DFT results

Crystal  Symmetry  Functional  Result
hexagonal HgHf2N  P6_3/mmc  r2SCAN  unit cell volume 132.5 Å³; number of formula units Z 2
monoclinic Al2PdSr  P2_1/m  r2SCAN  unit cell volume 180.2 Å³; number of atoms in the cell 8
α-Ti  P63/mmc  EAM (force field)  unit cell volume 35.34 Å³; number of atoms in the cell 2
monoclinic Sn2GeTe3Se  Cm  HSE06  volume of the unit cell 422.7 Å³; number of formula units Z 2